Task: estimate the rVV10 result for Hg2SSe (Amm2).
Answer: unit cell volume 201.1 Å³ and number of formula units Z 2

Task: estimate the r2SCAN result for SnGeSiO6 (P2).
Answer: cell volume V 155.2 Å³ and number of formula units Z 1